First-principles data

| Formula | Space group | Case | Theory | Result |
|---|---|---|---|---|
| RbCmSe₄ | #125 | - | r2SCAN+rVV10 | theoretical band gap with spin-orbit coupling 0.87 eV |
| Pd4SbAs | Cmc21 | - | r²SCAN | theoretical band gap with spin-orbit coupling 0.00 eV |
| Cu₂ZnGeTe₃.₉₁₇S₀.₀₈₃ | #82 | randomly mixed alloy | HSE | theoretical band gap with spin-orbit coupling 0.49 eV; theoretical least direct gap 0.76 eV; theoretical gap bowing 0.87 eV; bowing with spin-orbit coupling -3.22 eV |
| Ag2InGeSe4 | Pmn21 | - | HSE | theoretical band gap with spin-orbit coupling 0.00 eV |
| Sn5Te4S | I4/mmm | - | HSE | theoretical band gap with spin-orbit coupling 0.00 eV |
| Sr₄IrZn | #15 | - | r²SCAN | theoretical band gap with spin-orbit coupling 0.00 eV |
| Cs2PaU3O12 | R-3m | - | r²SCAN | theoretical band gap with spin-orbit coupling 0.00 eV |
| BiSbAs | #8 | - | r2SCAN+rVV10 | theoretical band gap with spin-orbit coupling 0.00 eV |
| La₆Ru₂PtCl₃ | #12 | - | r2SCAN+rVV10 | theoretical band gap with spin-orbit coupling 0.00 eV |
| BaMg2InSn | P4/nmm | - | r²SCAN | theoretical band gap with spin-orbit coupling 0.00 eV |
| MoS₂ | #194 | - | r2SCAN+rVV10 | theoretical band gap with spin-orbit coupling 1.01 eV |
| SrCaPt2Zn2 | P-3m1 | - | r²SCAN | theoretical band gap with spin-orbit coupling 0.00 eV |